Computed values

Crystal & Space group & Method & Unit cell volume (hexagonal axes) [Å³] & Number of formula units Z \\
\hline
lithium calcium magnesium bromide Li$_{2}$CaMgBr$_{6}$ & R3 & vdW-DF & 843.3 & 3 \\